Computed values

We ran r²SCAN+rVV10 on Hg2As3I [C2/c] and found that its cell volume per atom is 27 Å³ per atom.
When orthorhombic bismuth ferrite [Pcca] is calculated with r²SCAN+rVV10, the magnetization M is 0.0 μB/atom. Experiment gives BiFeO3 (perovskite) a saturation moment per atom of 0.01 μB (in a saturating field, 5 K, weak ferromagnetism of canted antiferromagnet, epitaxial film, SQUID magnetometry).